compound; symmetry; functional; result
Ag2CdSnSe2S2; Pm; r2SCAN+rVV10; "volume of the conventional unit cell 207.1 Å³; number of atoms in the cell 8"
LuGa3; Pm-3m; PBEsol; unit-cell volume (Z = 1) 71.15 Å³
MoP; P-6m2; MS2; "cell volume (2 atoms) 28.75 Å³; volume per atom 14.37 Å³"
Al2NP; P3m1; rev-vdW-DF2; "unit cell volume 168.2 Å³; number of formula units Z 3"
K2La2SSe3; P3m1; vdW-DF-cx; "cell volume V 247.5 Å³; number of formula units Z 1; volume per atom 30.93 Å³"
Y10CuAu; I4/mmm; r2SCAN; unit cell volume (Z = 2) 714.9 Å³
Mn4C5; I4/m; HSE06; "conventional cell volume 171.1 Å³; number of atoms in the cell 18"
Mg2Hg5S7; R3m; r2SCAN; volume of the conventional unit cell (hexagonal axes, 42 atoms) 1052 Å³